Within r2SCAN+U+rVV10, Cs3CoBr5 (I4/mcm) is found to have an rms atomic displacement of cesium per Cartesian direction at 298 K of 0.172 Å, an rms atomic displacement of cobalt per Cartesian direction at 298 K of 0.152 Å and an rms atomic displacement of bromine per Cartesian direction at 298 K of 0.182 Å.
Ba2ZnGeO (P21/m) was studied in r2SCAN+rVV10, where its rms atomic displacement of barium per Cartesian direction at 298 K equals 0.107 Å, its rms atomic displacement of zinc per Cartesian direction at 298 K equals 0.101 Å, its rms atomic displacement of germanium per Cartesian direction at 298 K equals 0.105 Å and its rms atomic displacement of oxygen per Cartesian direction at 298 K equals 0.127 Å.
Within r2SCAN+U, monoclinic AgFe(SeO4)2 (C2/m) is found to have an rms atomic displacement of silver per Cartesian direction at 298 K of 0.162 Å, an rms atomic displacement of iron per Cartesian direction at 298 K of 0.096 Å, an rms atomic displacement of selenium per Cartesian direction at 298 K of 0.093 Å and an rms atomic displacement of oxygen per Cartesian direction at 298 K of 0.131 Å.
Within r2SCAN+U, MgCr2O4 (Fd-3m) is found to have an rms atomic displacement of magnesium per Cartesian direction at 298 K of 0.068 Å, an rms atomic displacement of chromium per Cartesian direction at 298 K of 0.057 Å and an rms atomic displacement of oxygen per Cartesian direction at 298 K of 0.067 Å.
Within r²SCAN, rhombohedral CaMgSe2 (R-3m) is found to have an rms atomic displacement of calcium per Cartesian direction at 298 K of 0.095 Å, an rms atomic displacement of magnesium per Cartesian direction at 298 K of 0.111 Å and an rms atomic displacement of selenium per Cartesian direction at 298 K of 0.089 Å.
Within r²SCAN, orthorhombic CaIrSn2 (Cmcm) is found to have an rms atomic displacement of calcium per Cartesian direction at 298 K of 0.098 Å, an rms atomic displacement of iridium per Cartesian direction at 298 K of 0.077 Å and an rms atomic displacement of tin per Cartesian direction at 298 K of 0.081 Å.
Within r2SCAN+U, Dy2Co(SO4)2(TeO3)2 (P-1) is found to have an rms atomic displacement of dysprosium per Cartesian direction at 298 K of 0.081 Å, an rms atomic displacement of cobalt per Cartesian direction at 298 K of 0.084 Å, an rms atomic displacement of tellurium per Cartesian direction at 298 K of 0.084 Å, an rms atomic displacement of sulfur per Cartesian direction at 298 K of 0.085 Å and an rms atomic displacement of oxygen per Cartesian direction at 298 K of 0.110 Å.
ilmenite-type NaMnCl3 was studied in r2SCAN+U, where its rms atomic displacement of sodium per Cartesian direction at 298 K equals 0.154 Å, its rms atomic displacement of manganese per Cartesian direction at 298 K equals 0.127 Å and its rms atomic displacement of chlorine per Cartesian direction at 298 K equals 0.140 Å.
monoclinic Zn2Sn3O8 (C2/m) was studied in r²SCAN, where its rms atomic displacement of zinc per Cartesian direction at 298 K equals 0.080 Å, its rms atomic displacement of tin per Cartesian direction at 298 K equals 0.067 Å and its rms atomic displacement of oxygen per Cartesian direction at 298 K equals 0.078 Å.
Within r2SCAN+rVV10, cubic Cs3SbSe3 (P213) is found to have an rms atomic displacement of cesium per Cartesian direction at 298 K of 0.192 Å, an rms atomic displacement of antimony per Cartesian direction at 298 K of 0.187 Å and an rms atomic displacement of selenium per Cartesian direction at 298 K of 0.187 Å.
tetragonal ZrTiN2 (P4/mmm) was studied in r²SCAN, where its rms atomic displacement of zirconium per Cartesian direction at 298 K equals 0.051 Å, its rms atomic displacement of titanium per Cartesian direction at 298 K equals 0.075 Å and its rms atomic displacement of nitrogen per Cartesian direction at 298 K equals 0.063 Å.
Within r2SCAN+U, orthorhombic Sr3LaMnCrO8 (Amm2) is found to have an rms atomic displacement of strontium per Cartesian direction at 298 K of 0.071 Å, an rms atomic displacement of lanthanum per Cartesian direction at 298 K of 0.068 Å, an rms atomic displacement of manganese per Cartesian direction at 298 K of 0.053 Å, an rms atomic displacement of chromium per Cartesian direction at 298 K of 0.055 Å and an rms atomic displacement of oxygen per Cartesian direction at 298 K of 0.082 Å.
orthorhombic ErAsSe (Pnma) was studied in r²SCAN, where its rms atomic displacement of erbium per Cartesian direction at 298 K equals 0.076 Å, its rms atomic displacement of arsenic per Cartesian direction at 298 K equals 0.082 Å and its rms atomic displacement of selenium per Cartesian direction at 298 K equals 0.075 Å.
monoclinic Cs3Ba2USe6 (C2/m) was studied in r2SCAN+rVV10, where its rms atomic displacement of cesium per Cartesian direction at 298 K equals 0.161 Å, its rms atomic displacement of barium per Cartesian direction at 298 K equals 0.116 Å, its rms atomic displacement of uranium per Cartesian direction at 298 K equals 0.093 Å and its rms atomic displacement of selenium per Cartesian direction at 298 K equals 0.118 Å.
triclinic CaCo3V4O12 (P1) was studied in r2SCAN+U, where its rms atomic displacement of calcium per Cartesian direction at 298 K equals 0.087 Å, its rms atomic displacement of cobalt per Cartesian direction at 298 K equals 0.112 Å, its rms atomic displacement of vanadium per Cartesian direction at 298 K equals 0.061 Å and its rms atomic displacement of oxygen per Cartesian direction at 298 K equals 0.078 Å.
Mg3Mn2O8 (Cmce) was studied in r2SCAN+U, where its rms atomic displacement of magnesium per Cartesian direction at 298 K equals 0.078 Å, its rms atomic displacement of manganese per Cartesian direction at 298 K equals 0.063 Å and its rms atomic displacement of oxygen per Cartesian direction at 298 K equals 0.080 Å.